First-principles data

crystal; symmetry; case; functional; remark; result
melt-quenched amorphous Ge26W4.5Ga1.6O67.9; -; -; r2SCAN+rVV10; a learned potential made the glass; "gravimetric density 4.156 g/cc; Young's modulus E 44.211 GPa; average number of nearest neighbors per cation 4.269; mean nearest-neighbour bond distance 1.779 angstrom; energy of formation from the elements -1.796 eV/atom"
Mn3InC; Pm-3m; -; r2SCAN; -; "average linear thermal expansion coefficient at 1000 K 11.6 ppm/K; average linear thermal expansion coefficient at 1300 K 11.6 ppm/K"
orthorhombic barium bromide; Pnma; structure relaxed with r2SCAN+rVV10; QSGW with the vertex; -; calculated VBM–CBM gap 7.2 eV
Ir4Ni5; I4/mmm; -; r2SCAN; -; bulk modulus K 262 GPa
NiIr3Si2; P-4m2; -; HSE06; -; calculated VBM–CBM gap 0.0 eV
Rh2Sr2Si; C2/c; -; r2SCAN; metallic, and in good metals electrons carry most of the heat; "bulk-to-shear modulus ratio 2.53; longitudinal sound velocity 3.89 km/s; shear wave velocity 1.98 km/s; Debye velocity 2.22 km/s; Θ_D 234 K; minimum lattice thermal conductivity κ_min 0.55 W/(m·K)"
Cmcm scandium monosilicide (001)/R-3m GST124(0001); -; -; r2SCAN+rVV10; -; shortest interatomic distance across the interface 2.57 angstrom
Y2CaO4; Cmcm; Li substituting for Ca, in the growth limit that most favours this defect; r2SCAN with HSE06 band edges; -; "formation energy E_f of the defect with charge +1 for a Fermi level at the top of the valence band 1.34 eV; formation energy E_f of the defect with charge 0 for a Fermi level at the top of the valence band 1.91 eV; formation energy E_f of the defect with charge -1 for a Fermi level at the top of the valence band 2.77 eV"
SnSb4Te7; P-3m1; -; r2SCAN+rVV10; -; "rms atomic displacement of tin per Cartesian direction at 0 K 0.045 angstrom; rms atomic displacement of antimony per Cartesian direction at 0 K 0.045 angstrom; rms atomic displacement of tellurium per Cartesian direction at 0 K 0.041 angstrom"
hafnium germanate; I-4m2; -; G0W0+BSE; -; "lowest direct exciton binding energy 0.652 eV; lowest dipole-allowed exciton energy 4.751 eV; BSE refractive index at 589 nm 1.989"
ordered In0.75Al0.25As; P-43m; Sn substituting for In; HSE06; further charges may be stable; "trap level E_t − E_v (+1/0) 1.03 eV; trap depth E_c − E_t (+1/0) 0.00 eV"
Au2AgCuMg2Sc2; P-4m2; -; r2SCAN; -; "width of the hyperbolic frequency range 0.00 eV; interband ε_2 averaged over 800–2500 nm 34"
PrNaO2; I4_1/amd; Eu substituting for Pr; r2SCAN with HSE06 band edges; -; "zero-phonon transition energy for hole capture by the q = -1 defect 3.58 eV; mean energy of the phonons coupled to hole capture by a centre of charge -1 53 meV; luminescence band maximum for radiative capture of a hole by the defect with charge -1 2.56 eV"
AgTi2N; Pmmn; -; r2SCAN; -; "400–700 nm absorption cross section per volume of a sphere in water in the small-particle limit 17 μm²/μm³; 700–1350 nm absorption cross section per volume of a sphere in water in the small-particle limit 4.5 μm²/μm³"
AuCuRhMg; F-43m; -; r2SCAN; -; "Rh 4d partial density of states at the Fermi level per eV per Rh atom 0.33; Cu 3d partial density of states at the Fermi level per eV per Cu atom 0.12; Au 5d partial density of states at the Fermi level per eV per Au atom 0.025"
Sc2SrSe4; Cmcm; -; r2SCAN+rVV10; -; "G-modulus 35.1 GPa; elastic modulus 89.3 GPa; transverse contraction ratio 0.27; volumetric mass density 4.78 g/cc; hydrostatic bulk modulus 65.0 GPa; universal elastic anisotropy index 0.31"
La3Rh4In2; C2/m; -; r2SCAN; -; "optical reflectivity R at 450 nm 51 %; optical reflectivity R at 550 nm 52 %; optical reflectivity R at 633 nm 52 %; optical reflectivity R at 650 nm 53 %"
TaMg3O5; P2/c; -; r2SCAN; -; mean atomic volume 10 A^3/atom
MgCaSi2P4; I-4; -; r2SCAN; elastically unstable; C16 -1.0 GPa
IrSbSe4; C2/m; -; r2SCAN+SOC; The undoped crystal's own electrons and holes change the coefficient by 10 μV/K or more up to 10¹⁸ per cm³ at 600 K and up to 10¹⁹ at 900 K, and the second set's often at heavier doping and lower temperature too. Those values hang on the gap, and on giving electrons and holes the same relaxation time. r2SCAN usually makes a gap too narrow. HSE06 gives these bands a gap of 0.95 eV; "ratio of electrical conductivity to relaxation time along the highest-conductivity axis at 300 K without doping 2.8e-05 ×10¹⁸ per Ω m s; ratio of electrical conductivity to relaxation time along the highest-conductivity axis at 600 K without doping 0.037 ×10¹⁸ per Ω m s; ratio of electrical conductivity to relaxation time along the highest-conductivity axis at 900 K without doping 0.46 ×10¹⁸ per Ω m s; undoped σ/τ along the second-best conducting axis at 300 K 1.1e-05 ×10¹⁸ per Ω m s; undoped σ/τ along the second-best conducting axis at 600 K 0.017 ×10¹⁸ per Ω m s; undoped σ/τ along the second-best conducting axis at 900 K 0.32 ×10¹⁸ per Ω m s"
PdGeSe3; C2/m; -; r2SCAN+rVV10; -; "C11 34.5 GPa; C12 11.9 GPa; C13 13.3 GPa; C22 127 GPa; C23 18.7 GPa; C33 30.7 GPa"
SnRuFeTi; F-43m; -; HSE06; -; calculated VBM–CBM gap 0.1 eV
UCaRa2O6; C2/m; -; r2SCAN; -; "EFG tensor eigenvalue V_zz for U -4.15 ×10²¹ V/m²; quadrupole asymmetry parameter for uranium 0.83"
Ni2V4P3; Amm2; -; r2SCAN; -; "mean atoms-in-molecules (AIM) charge on V 1.04 e; mean atoms-in-molecules (AIM) charge on Ni -0.14 e; mean atoms-in-molecules (AIM) charge on P -1.28 e"